DFT results

With r²SCAN, we obtain for cubic Ag4Al (P213) a DOS(E_F) of 0.25 per eV per atom.

With r²SCAN, we obtain for orthorhombic Ag4BaSi2 (Cmmm) a DOS(E_F) of 0.40 per eV per atom.

With r2SCAN+rVV10, we obtain for InTaS2 (P63/mmc) a DOS(E_F) of 0.36 per eV per atom.

Calculations on monoclinic Ag9Ti (C2/m) with r²SCAN yield a DOS(E_F) of 0.40 per eV per atom.